## K₂TeO₄ in I4/mmm
PET-OMat-S (machine-learned potential) results
lowest zone-center optical phonon frequency (negative if imaginary): 124.0 cm⁻¹